Calculated properties

Formula; System; Theory; Result
zinc-blende gallium nitride; +0.75% uniaxial strain along [111]; PET-OMat-S (machine-learned potential); "strain energy 0.614 meV per atom; tension-positive uniaxial stress 2.383 GPa"
half-Heusler TiIrAs; -; r²SCAN; "vibrational free energy at 50 K 37 meV per atom; vibrational free energy at 100 K 34 meV per atom; vibrational free energy at 200 K 19 meV per atom; vibrational free energy at 298 K -7 meV per atom; vibrational free energy at 600 K -127 meV per atom; vibrational free energy at 1000 K -346 meV per atom"